1. Al2Ca6O (Fm-3m): vdW-DF3-opt1 volume of the unit cell 923.2 Å³, number of atoms in the cell 36, volume per atom 25.64 Å³
2. B5N2As2Sb (R3m): PBEsol volume of the unit cell (hexagonal axes, 30 atoms) 340.2 Å³
3. zinc-blende GaN (F-43m): GFN1-xTB (tight binding) volume of the unit cell (8 atoms) 103.3 Å³, volume per atom 12.91 Å³
4. HfGeSi2Se8 (P3m1): LDA volume of the unit cell (Z = 1) 582.0 Å³, volume per atom 48.50 Å³
5. Al2Cd4AgIr (R3m): SevenNet-l3i5 (machine-learned potential) volume of the unit cell (hexagonal axes, 24 atoms) 487.0 Å³
6. GaCaH5 (F-43m): PET-OMAD-S+D3(BJ) (machine-learned potential) volume of the unit cell (Z = 4) 246.2 Å³, volume per atom 8.793 Å³
7. Al8P5Bi3 (Amm2): r2SCAN volume of the unit cell (Z = 2) 777.7 Å³, volume per atom 24.30 Å³
8. SbSe2 (R-3m): r2SCAN+rVV10 volume of the unit cell (hexagonal axes, Z = 6) 480.4 Å³, volume per atom 26.69 Å³
9. Co2Mn5 (R-3m): r2SCAN volume of the unit cell (hexagonal axes, Z = 3) 267.5 Å³, volume per atom 12.74 Å³
10. ScTi2Pb (Cmcm): r2SCAN volume of the unit cell 336.3 Å³, number of formula units Z 4, volume per atom 21.02 Å³
11. FeSrOS (Pmmm): PBE volume of the unit cell 74.99 Å³, number of formula units Z 1
12. marshite (CuI): HSE06 volume of the unit cell 226.3 Å³, number of atoms in the cell 8
13. Al2AsP (P-4m2): PBEsol volume of the unit cell 86.44 Å³, number of formula units Z 1
14. CrSi2-type TaGe2: r2SCAN+rVV10 volume of the unit cell 143.0 Å³, number of atoms in the cell 9
15. RuMgF6 (P-31c): r2SCAN volume of the unit cell (Z = 2) 194.1 Å³
16. Au2PtSc (P4/mmm): HSE06 volume of the unit cell 68.97 Å³, number of formula units Z 1
17. ilmenite-type TiZnO3 (R-3): rigid-ion Morse (force field) volume of the unit cell (hexagonal axes, 30 atoms) 310.7 Å³
18. W4Ta (I4/mmm): r2SCAN+SOC volume of the unit cell 162.6 Å³, number of formula units Z 2
19. In3Se4 (R-3m): r2SCAN volume of the unit cell (hexagonal axes, 21 atoms) 548.3 Å³
20. Zn3Se2Te (C222): PET-OMat-S+D3(BJ) (machine-learned potential) volume of the unit cell (12 atoms) 263.6 Å³, volume per atom 21.97 Å³
21. GaNi4Hf (F-43m): r2SCAN volume of the unit cell (Z = 4) 301.2 Å³
22. 2H-CuYO2: PBEsol volume of the unit cell (8 atoms) 120.4 Å³
23. In2GaBP4 (Pm): PBEsol volume of the unit cell 159.3 Å³, number of formula units Z 1
24. Nb3Ta3CN5 (P4mm): PET-OMat-S (machine-learned potential) volume of the unit cell (12 atoms) 132.1 Å³